| Compound | Space group | Case | Method | Remark | Result |
|---|---|---|---|---|---|
| Sn6Nb6Zr | P6/mmm, hexagonal | - | r²SCAN | - | colour CIELAB (L*) 77; colour CIELAB (a*) 1; colour CIELAB (b*) 4; colour CIELAB (C*) 4 |
| Zn4Cu3Pt2 | C2/m, monoclinic | - | r²SCAN | metallic, and in good metals electrons carry most of the heat | bulk over shear modulus 3.19; longitudinal sound speed 4.43 km/s; transverse sound speed 2.08 km/s; mean sound speed 2.34 km/s; Debye temperature 295 K; minimum lattice thermal conductivity 0.86 W/(m K) |
| Cu3IrLa4 | Pmm2, orthorhombic | - | r²SCAN | - | volume 24.8 Å³ per atom |
| NpBiTe | P4/nmm, tetragonal | - | r²SCAN+rVV10 | - | nearest neighbours (Bi–Bi) 3.13 Å; nearest neighbours (Np–Te) 3.23 Å |
| MgCu2Si4O12 | P-1, triclinic | - | r²SCAN | - | bulk modulus 94 GPa |
| CaVP4O12 | C2/c | - | r²SCAN+U | - | hole mass (along c) 5.6 m_e; hole mass (along b) 7.8 m_e |
| Ca2(BO3)(OH)·H2O | P1, triclinic | - | HSE | - | theoretical band gap 5.96 eV |
| Li2Rb2TeSe | Imma, orthorhombic | +2% uniaxial strain along [001] | mBEEF | - | energy relative to the unstrained cell 0.762 meV/atom; uniaxial stress, positive in tension 0.405 GPa |
| NaCl-type holmium nitride | - | - | r²SCAN + spin-orbit coupling | The undoped crystal's own electrons and holes change the coefficient by 10 μV/K or more up to 10¹⁹ per cm³ at 600 K and up to 10²⁰ at 900 K, and the second set's often at heavier doping and lower temperature too. Those values, of which some even have their sign reversed, hang on the gap, and on giving electrons and holes the same relaxation time. r2SCAN usually makes a gap too narrow. In the DFT code and without spin-orbit coupling, HSE06 gives these bands a gap of 0.89 eV | undoped Seebeck coefficient with scattering by density of states (300 K) -495 μV/K; undoped Seebeck coefficient with scattering by density of states (600 K) -302 μV/K; undoped Seebeck coefficient with scattering by density of states (900 K) -235 μV/K |
| SrNbIr2Al | I-4m2 | - | GGA-PBEsol | - | resistivity at 300 K 57.0 μΩ cm |
| WZnCdMgO6 | R3, rhombohedral | - | r²SCAN | - | static dielectric constant 22.9 |
| ZnIr4La | P-6m2, hexagonal | - | r²SCAN | - | states at the Fermi level 0.72 per eV per atom |